amorphous SnO₂-ZnO-HfO₂ (23 mol% ZnO and 9 mol% HfO₂, balance SnO₂); r²SCAN+rVV10 (remark: a learned potential made the glass); vibrational entropy (300 K): 2.45 k_B per atom; E_ZPE: 66.8 meV per atom
amorphous La64Sr36 oxide; r²SCAN+rVV10 (remark: a learned potential made the glass); vibrational entropy (300 K): 3.37 k_B per atom; E_ZPE: 45.0 meV per atom